DFT results

Crystal	Space group	Case	Theory	Remark	Result
PbCuScSe2S	Cmcm	-	r2SCAN shifted to the HSE06 gap with spin–orbit coupling	-	long-wavelength refractive index 3.29; high-frequency dielectric constant 10.8; refractive index n (λ = 589 nm) 4.11; Δn(λ → ∞) 0.083; Δn(589 nm) 0.166; E_onset (direct absorption, α = 1/μm) 2.17 eV
YBi2MnO6	P1	-	r2SCAN+U and HSE06	signs depend on the cell's orientation	piezoelectric matrix element d21 (strain-charge form) 7.6 pC/N; piezoelectric matrix element d22 (strain-charge form) 14.8 pC/N; piezoelectric matrix element d23 (strain-charge form) -8.9 pC/N; piezoelectric matrix element d24 (strain-charge form) 2.0 pC/N; piezoelectric matrix element d25 (strain-charge form) 10.2 pC/N; piezoelectric matrix element d26 (strain-charge form) -17.5 pC/N
Ni3S	Cmcm	+4.5% biaxial strain in the (001) plane	PET-OMat-S (machine-learned potential)	-	lowest zone-center optical phonon frequency (negative if imaginary) 73.22 1/cm
Cu2MgSnSe4	I-42m	at 300 K	DFT-r2SCAN	-	cutoff frequency for 50% of the phonon heat transport in 100 nm grains 40 1/cm; cutoff frequency for 90% of the phonon heat transport in 100 nm grains 85 1/cm
CaAl2Se2S2	Cccm, orthorhombic	absolute temperature 300 K	DFT-r2SCAN	-	lattice thermal conductivity along the a axis 3.4 W m⁻¹ K⁻¹; lattice contribution to the b-axis thermal conductivity 1.4 W m⁻¹ K⁻¹; lattice thermal conductivity along [001] 1.1 W m⁻¹ K⁻¹
Zr2ZnN	R-3m, rhombohedral	-	DFT-r2SCAN	-	average Zr Bader charge 1.56 e; average Zn Bader charge -1.17 e; average N Bader charge -1.96 e
Sr2CePaP4	P2/m	-	r2SCAN+rVV10	-	cell volume per atom 26.4 Å3/atom
KCuTiS3	P21/m, monoclinic	-	DFT-r2SCAN	-	cell volume per atom 20.7 Å3/atom